Calculated properties

crystal; space group; functional; lowest zone-center optical phonon frequency (negative if imaginary) [cm-1]; direction-averaged CLTE at 300 K [×10⁻⁶ K⁻¹]; average Grüneisen parameter at 300 K; heat capacity C_p at 300 K [J/(mol K)]; absolute entropy at 298.15 K [J/(mol K)]
cubic AlMgScY; F-43m; PET-OMAD-S (machine-learned potential); 179.1; 14.20; 1.361; 94.60; 125.76
orthorhombic BZr; Cmcm; DFT (r2SCAN); 216.1; 6.185; 1.310; 40.28; 38.82
tetragonal Cd5STe4; I-4m2; DFT (PBEsol); 29.43; 3.562; 0.381; 242.0; 463.1
tetragonal Mg2STe; I-42d; DFT (PBEsol); 63.29; 3.897; 0.392; 91.24; 130.32
tetragonal AlCu2Ta; P4/mmm; DFT (PBEsol); 133.7; 10.70; 1.868; 96.04; 129.72
orthorhombic AsBiCaMgSr; Cmc21; DFT (r2SCAN); 45.41; 13.29; 1.155; 120.95; 193.90
tetragonal BaHfN2; P4/nmm; DFT (r2SCAN); 71.87; 7.213; 1.261; 82.60; 106.36
orthorhombic IrPtSi2Zr2; Pmn21; PET-OMAD-S (machine-learned potential); 87.44; 8.235; 1.941; 137.52; 177.42